First-principles data

rVV10 gives LiTcCl$_{6}$ in C2/m a cell volume (16 atoms) of 356.0 Å³.
DFT-r2SCAN predicts that HgSnBiSb in P$\bar{3}$m1 has a cell volume V (8 atoms) of 280.5 Å³.
PBE+U gives Cs$_{2}$Co$_{2}$P$_{2}$O$_{7}$ in Imm2 a cell volume of 464.4 Å³ and a number of atoms in the cell of 26.
DFT-r2SCAN predicts that MnAlSi in Fdd2 has a cell volume V of 296.6 Å³, a number of formula units Z of 8 and a volume per atom of 12.36 Å³.
DFT-PBE gives Si-I a cell volume V (8 atoms) of 163.5 Å³.
DFT-PBE gives Pb$_{2}$TeS in P4/mmm a conventional cell volume of 126.6 Å³ and a number of formula units Z of 1.
MACE-MPA-0+D3(BJ) (machine-learned potential) predicts that MgCdZn2O4 in Pm has a cell volume V (8 atoms) of 104.5 Å³ and a volume per atom of 13.06 Å³.
DFT (LDA) gives GeSi$_{3}$O$_{8}$ in P3m1 a cell volume V of 209.7 Å³ and a number of formula units Z of 1.
PET-OMAD-S (machine-learned potential) predicts that Y$_{4}$AuAsSe$_{2}$ in P$\bar{1}$ has a volume of the unit cell (Z = 2) of 379.4 Å³.
DFT-PBEsol gives PbGe2SeTe2 in I4/mmm a volume of the conventional unit cell of 320.4 Å³, a number of atoms in the cell of 12 and a volume per atom of 26.70 Å³.
DFT-PBE gives ZrTaCN in R3m a volume of the unit cell (hexagonal axes, Z = 3) of 141.1 Å³.
DFT-r2SCAN gives Sm$_{5}$Tl$_{2}$ in C2/c a unit cell volume (28 atoms) of 849.2 Å³.
DFT-PBE predicts that Rh5B4 in P63/mmc has a volume of the conventional unit cell of 196.6 Å³ and a number of atoms in the cell of 18.
DFT-r2SCAN gives ScNi$_{5}$In$_{2}$ in I4/mmm a conventional cell volume (Z = 2) of 222.2 Å³.
r²SCAN+rVV10 predicts that TiO(SeO4) in P212121 has a unit cell volume (Z = 4) of 388.1 Å³ and a volume per atom of 13.86 Å³.
SevenNet-0 (machine-learned potential) predicts that GeSSe in C2 (remark: doubtful: it relaxed to a cell whose proportions differ from the given one's by over 8%) has a volume of the conventional unit cell of 329.6 Å³ and a number of formula units Z of 4.